Computed values

At the r2SCAN level, Ho3GaS6 (Cmc21) (at 600 K) shows a median free path ℓ of the phonons that carry heat of 30 nm, a median vg of heat-carrying phonons of 2.3 km/s and a thermal-conductivity-weighted median phonon lifetime of 12 ps.